First-principles data

r²SCANh run on Sc18Mo2PoO36 (P-3) finished: total magnetic moment = 0.00 μB per formula unit